Calculated properties

compound & symmetry & functional & result \\
\hline
Y2AlSi3 & Imm2 & PET-OMat-S (machine-learned potential) & volume of the unit cell (Z = 2) 236.8 Å³ \\
L21 InAu2Nd & - & r2SCAN+rVV10 & volume of the conventional unit cell (Z = 4) 350.7 Å³ \\
rocksalt AgBr & Fm-3m & MS2 & cell volume V 190.7 Å³; number of formula units Z 4; volume per atom 23.84 Å³ \\
VRu2Si & Fm-3m & revPBE & unit cell volume (16 atoms) 211.2 Å³ \\